| compound | symmetry | case | measured | theory | remark | result |
|---|---|---|---|---|---|---|
| Ba2TiO4 | P21/c | interstitial Ti | - | HSE06 | - | (+1/0) level relative to the valence band maximum 4.91 eV; donor ionization energy (+1/0) 0.86 eV; acceptor ionization energy (0/-1) 4.98 eV; (0/-1) level's depth below the conduction band minimum 0.78 eV; (-1/-2) level relative to the valence band maximum 5.43 eV; (-1/-2) level's depth below the conduction band minimum 0.33 eV |
| In3BiTe | P21/m | (10-1)-oriented surface, In-terminated, with In and Bi beneath | - | r2SCAN+rVV10 | - | perpendicular relaxation of the outermost indium atoms away from the slab's central plane -0.14 angstrom |
| ZrNb2N | P4/nmm | - | - | r2SCAN | - | lowest zone-center optical phonon frequency (negative if imaginary) 84.59 cm⁻¹ |
| Mg2RhSi2 | P4/mbm | - | - | r2SCAN | - | Re εr at 633 nm wavelength 8.2; imaginary part of the dielectric constant at a wavelength of 633 nm 17 |
| Pd8Ga2Sb | C2/m | 121Sb Mössbauer spectrum | - | r2SCAN | - | isomer shift (IS) at the Sb site relative to InSb 1.56 mm/s; Sb quadrupole coupling constant 4.47 mm/s; zz component of the Sb electric-field-gradient tensor in its principal axis system -10.2 ×10²¹ V/m²; asymmetry parameter of the electric field gradient at Sb 0.32 |
| rutile IrO2 | - | - | formation enthalpy = -58 kcal/mol (298 K) | r2SCAN | - | formation energy -0.95 eV/atom |
| BaRuPb2O6 | R-3 | - | - | HSE06 | without LO-TO splitting | highest phonon wavenumber at q = 0 (without LO–TO splitting) 640 cm⁻¹ |
| Ba3Fe2PbSe9 | P-3m1 | - | - | PBEsol | - | net spin moment 0.40 μB per atom |
| Ge-III | - | - | Ge (Fd-3m): hole mass = 0.37 m_e (averaged mass) | PBEsol | - | hole conductivity effective mass (directional harmonic mean) 0.172 m₀ |
| CeZrN2Te | P21/m | - | - | r2SCAN+SOC | - | spin splitting ΔEVB 0.00 meV; spin-splitting coefficient αVB 0.00 eV Å; conduction-band spin splitting 0.00 meV; SOC-induced spin-splitting parameter α (conduction band) 0.00 eV Å |
| RbTl2NpF8 | I-4m2 | - | - | r2SCAN+U | - | n(Rb 4p) per atom summed over filled states 6.0; band center ε_4p − E_VBM of occupied Rb states -8.03 eV; n(Tl 6s) per atom summed over filled states 1.9; band center ε_6s − E_VBM of occupied Tl states -1.85 eV; n(Tl 6p) per atom summed over filled states 0.4; band center ε_6p − E_VBM of occupied Tl states -3.29 eV |
| ordered Mg0.6Zn0.4Se | I-4m2 | uniaxial [110] strain of +2% | - | r2SCAN | - | E_strain 1.127 meV/atom; σ (uniaxial, tension positive) 0.750 GPa |